First-principles data

* Zr4MgO9 [C2/m], (100) face: r²SCAN surface energy γ 1.04 J/m^2
* ScGa2 [Cmcm], (130) surface: r2SCAN+rVV10 surface energy γ 1.08 J/m^2
* Au11Pt4Ba3 [P-62m], (30-31) face: r²SCAN surface energy γ 0.94 J/m^2
* NaAlPH [P63mc], (11-24) surface: r²SCAN surface energy γ 0.76 J/m^2
* Zn4MgCu4Li6Si5S20 [I-4], (121) face: r²SCAN (remark: may be polar) surface energy γ 0.63 J/m^2
* Cu2Ca3O5 [Immm], (010) face, 7.6 Å slab: r2SCAN+D4 surface energy γ 1.40 J/m^2
* TaCuAg2Te4 [P-42m], (100) face, another termination: r²SCAN (remark: may be polar) surface energy γ 0.41 J/m^2
* IrMg3O6 [R-3], (11-20) face: r²SCAN surface energy γ 1.24 J/m^2